Simulation summary

compound  space group  theory  remark  result
PtCo<sub>3</sub>SiS<sub>2</sub>  R-3m  MACE-MPA-0 (machine-learned potential)  -  unit cell volume (hexagonal axes, 21 atoms) 286.1 Å³; volume per atom 13.62 Å³
Ag4Fe2Sn2Se7S  Pm  DFT (PBEsol)  not the ground state  cell volume 398.3 Å³; number of formula units Z 1
Nb<sub>5</sub>Cu  P4/mmm  PET-OMat-S (machine-learned potential)  -  unit cell volume 104.0 Å³; number of formula units Z 1
murashkoite (iron monophosphide)  -  PET-OMat-S (machine-learned potential)  -  cell volume 90.56 Å³; number of formula units Z 4; volume per atom 11.32 Å³
Cd<sub>4</sub>HgSe<sub>2</sub>Te<sub>3</sub>  R3m  Stillinger-Weber (force field)  -  unit cell volume (hexagonal axes) 940.3 Å³; number of atoms in the cell 30
spinel FeCr2S4  Fd-3m  DFT (PBE)  -  conventional cell volume 969.1 Å³; number of atoms in the cell 56; volume per atom 17.30 Å³
KLi<sub>5</sub>Nb<sub>6</sub>O<sub>12</sub>  P6<sub>3</sub>/mmc  r2SCAN meta-GGA  -  conventional cell volume (48 atoms) 481.0 Å³
Ti<sub>4</sub>Si<sub>3</sub>Ge  C2/m  PET-OMat-S (machine-learned potential)  -  unit cell volume 481.8 Å³; number of formula units Z 4
HfZrS<sub>4</sub>  C2/m  MACE-MPA-0+D3(BJ) (machine-learned potential)  -  conventional cell volume 261.5 Å³; number of formula units Z 2
TiCr<sub>6</sub>Ge<sub>6</sub>  P6/mmm  DFT (PBEsol)  -  volume of the conventional unit cell (Z = 1) 173.3 Å³
ZnO (zinc oxide)  P3m1  BEEF-vdW  -  conventional cell volume (Z = 5) 125.8 Å³
Sr3Pd4Bi2  C2/m  r2SCAN+rVV10  -  cell volume V (18 atoms) 459.9 Å³; volume per atom 25.55 Å³